Simulation summary

Within r²SCAN, rhombohedral K2Sn2O3 [R-3m] is found to have a K 3p PDOS per atom integrated over occupied states of 6.0, an occupied K 3p band centre relative to the VBM of -14.25 eV, a Sn 5s PDOS per atom integrated over occupied states of 1.3, an occupied Sn 5s band centre relative to the VBM of -5.41 eV, a Sn 5p PDOS per atom integrated over occupied states of 1.4 and an occupied Sn 5p band centre relative to the VBM of -3.51 eV. Electron carriers in HgGa4P4Se [R3m, rhombohedral] was studied in r2SCAN+SOC, where its maximum PF/τ at 300 K with a Seebeck coefficient of at least 100 μV/K in magnitude equals 15 ×10¹⁰ W/(m K² s) and its maximum PF/τ at 600 K with a Seebeck coefficient of at least 100 μV/K in magnitude equals 51 ×10¹⁰ W/(m K² s).